At the DFT-PBEsol level, In2AlN3 in I-4m2, #119 shows an elastic constant C13 of 130.9 GPa, an elastic constant C33 of 204.0 GPa, an elastic constant C44 of 95.85 GPa, a Poisson's ratio ν_H in the Hill approximation of 0.309, an empirically predicted hardness H_V of 10.30 GPa and a longitudinal wave velocity of the polycrystalline aggregate of 6.367 km/s.

According to DFT-PBEsol, BeCdSSe in P3m1, #156 (-0.75% (0001) biaxial strain) has an elastic constant C13 of 43.57 GPa, an elastic constant C33 of 165.5 GPa, an elastic constant C44 of 23.40 GPa, an energy difference ΔE with respect to the unstrained lattice of 0.740 meV per atom, a half-trace of the in-plane stress tensor (compression negative) of -0.797 GPa and a Poisson's ratio ν_H in the Hill approximation of 0.322.

According to DFT-PBEsol, WMoC in R3m, #160 has an elastic constant C13 of 226.1 GPa, an elastic constant C33 of 559.1 GPa, an elastic constant C44 of 117.2 GPa, a directionally averaged bare plasma frequency of 6.247 eV, a ħω_p,ab of 6.668 eV and a Drude plasma energy ħω_p along the c axis of 5.306 eV.

According to GFN1-xTB (tight binding), B2NP in P3m1, #156 has an elastic constant C13 of 80.12 GPa, an elastic constant C33 of 621.4 GPa, an elastic constant C44 of 149.1 GPa, a Poisson's ratio ν_H in the Hill approximation of 0.184, an empirically predicted hardness H_V of 26.31 GPa and a longitudinal wave velocity of the polycrystalline aggregate of 12.08 km/s.

At the DFT-PBEsol level, In2PAs in R-3m shows an elastic constant C13 of 62.62 GPa, an elastic constant C33 of 106.3 GPa, an elastic constant C44 of 46.21 GPa, a Poisson's ratio ν_H in the Hill approximation of 0.316, a longitudinal wave velocity of the polycrystalline aggregate of 4.315 km/s and a speed of sound (shear waves, polycrystal) of 2.236 km/s.

At the DFT (LDA) level, ZrTaCN in P4/mmm, #123 shows an elastic constant C13 of 119.7 GPa, an elastic constant C33 of 674.9 GPa, an elastic constant C44 of 155.8 GPa, a Poisson's ratio ν_H in the Hill approximation of 0.235, a longitudinal wave velocity of the polycrystalline aggregate of 7.279 km/s and a speed of sound (shear waves, polycrystal) of 4.284 km/s.

According to DFT-PBEsol, GaBNP in P3m1, #156 (-1.5% (0001) biaxial strain) has an elastic constant C13 of 58.34 GPa, an elastic constant C33 of 463.3 GPa, an elastic constant C44 of 85.19 GPa, an energy difference ΔE with respect to the unstrained lattice of 7.403 meV per atom, a half-trace of the in-plane stress tensor (compression negative) of -6.724 GPa and a Poisson's ratio ν_H in the Hill approximation of 0.227.

At the DFT-PBEsol level, AgRu3 in I4/mmm shows an elastic constant C13 of 210.3 GPa, an elastic constant C33 of 393.2 GPa, an elastic constant C44 of 171.0 GPa, a directionally averaged bare plasma frequency of 6.220 eV, a ħω_p,ab of 7.037 eV and a Drude plasma energy ħω_p along the c axis of 4.125 eV.